Task: estimate the RPBE result for a (111)-oriented cubic NaB6 surface (space group No. 221).
Answer: RPBE E_ads(N2, molecular) -0.06 eV

Q: What does RPBE give for a (010)-oriented orthorhombic Al5Co6Fe surface (space group No. 65)?
A: The RPBE E_ads(N2, molecular) is -0.35 eV.